r2SCAN run on rhombohedral Mn2FeMoO6 (#146) (remark: doubtful) finished: lowest zone-center optical phonon frequency (negative if imaginary) = 149.6 1/cm
MEAM (force field) run on MoPt (Pmma), -2.4% biaxial strain in the (010) plane finished: lowest zone-center optical phonon frequency (negative if imaginary) = 86.42 1/cm
rVV10 run on tetragonal Ti2SiSbTe2 (#115) finished: lowest zone-center optical phonon frequency (negative if imaginary) = 81.76 1/cm